Simulation summary

NiFeO(PO4) (space group Pnma), (100) surface, ending in O over FeO2P / r2SCAN+U / surface energy per unit area: 1.40 J m⁻²
ScAg$_2$In (space group No. 194) / DFT-r2SCAN / mean net atomic charge of Sc from Bader analysis: 1.59 e / mean net atomic charge of Ag from Bader analysis: -0.83 e / mean net atomic charge of In from Bader analysis: 0.08 e
ScHfZn$_3$ (space group No. 63) / DFT-r2SCAN / resistivity–mean free path product along the worst axis: 33.2 ×10⁻¹⁶ Ω m²
Ni$_5$Pt$_6$Ga (space group No. 65) / DFT-r2SCAN / resistivity–mean free path product along the worst axis: 11.1 ×10⁻¹⁶ Ω m² / spin polarization P of the electric current: 55 %
La2CoInBi (space group P4/mmm) / r2SCAN+rVV10 / Bi 6p contribution to N(E$_F$) in states per eV per Bi atom: 0.13
C$_4$H$_8$ClLiO$_2$ (space group No. 19) / r2SCAN+rVV10 (remark: without LO-TO splitting) / top zone-centre optical mode: 3117 cm⁻¹
TlTe2 (space group C2/m) / DFT (LDA) / density of states within about 0.2 eV of the Fermi energy: 0.169 states/eV per atom
Ba$_3$MgZn$_3$ (space group No. 63) / DFT-r2SCAN / N(E$_F$): 0.70 per eV per atom
InBO$_3$(10$\bar{1}$4) deposited on ZrGeO$_4$(001) / r2SCAN+rVV10 with HSE06 band edges / valence band offset (InBO$_3$ relative to ZrGeO$_4$): 0.335 eV / conduction band offset (InBO$_3$ relative to ZrGeO$_4$): -0.727 eV
BaPd$_2$O$_3$ (space group No. 141), temperature: 900, bands: hse06, carriers: electrons, doping: 19 / AMSET without the carriers' screening of phonons (r2SCAN's bands fitted to HSE06's, with spin-orbit coupling) / Seebeck coefficient calculated with AMSET at 900 K and an electron concentration of 10¹⁹ cm⁻³: -566 μV K⁻¹ / peak n-type thermoelectric power factor S²σ at 900 K from AMSET: 6.6 μW/(cm K²) / AMSET power factor at 900 K and optimal electron doping along the most favourable axis: 9.3 μW/(cm K²) / AMSET n-type PF_best/PF_worst at 900 K and the optimal doping for the best axis: 1.8 / peak n-type ZT at 900 K with an assumed lattice thermal conductivity: 0.48
Ni$_{15}$Zn$_4$Ga (space group No. 123) / DFT-r2SCAN / Ni 3d contribution to N(E$_F$) in states per eV per Ni atom: 0.65 / Zn 3d contribution to N(E$_F$) in states per eV per Zn atom: 0.023 / Ga 4s contribution to N(E$_F$) in states per eV per Ga atom: 0.15 / Ga 4p contribution to N(E$_F$) in states per eV per Ga atom: 0.14
filled skutterudite YbCo$_4$P$_{12}$ / DFT-r2SCAN / unscreened plasma frequency: 2.47 eV / RMS Fermi velocity: 2.60 ×10⁵ m/s / resistivity–mean free path product (ρλ): 22.6 ×10⁻¹⁶ Ω m² / spin polarization P of the electric current: 21 %
Zr$_2$O (space group No. 149) / r2SCAN+rVV10 / bulk modulus K: 167 GPa
ScRhAuZn (space group No. 216) / DFT-r2SCAN / unscreened Drude ħω_p: 6.47 eV / energy of the lowest plasmon mode: 12.28 eV / quasi-static Q$_{LSPR}$ (−ε$_1$/ε$_2$) at 633 nm: 0.44 / total solar absorptance of an opaque surface: 36 % / visible light transmittance of a 10 nm film: 43 % / average imaginary part of the interband relative permittivity (800–2500 nm): 19
LiV(HPO4)2 (space group P21212) / r2SCAN+U / convex hull distance ΔE$_{hull}$: 4 meV per atom / calculated density: 2.95 g/cm3
CsPdH$_2$ (space group No. 63) / DFT-r2SCAN / 5p-projected electron count per Cs site in the occupied bands: 6.0 / barycentre of the filled part of the Cs 5p band referenced to the Fermi energy: -10.57 eV / 4d-projected electron count per Pd site in the occupied bands: 9.4 / barycentre of the filled part of the Pd 4d band referenced to the Fermi energy: -3.21 eV / 1s-projected electron count per H site in the occupied bands: 1.3 / barycentre of the filled part of the H 1s band referenced to the Fermi energy: -5.48 eV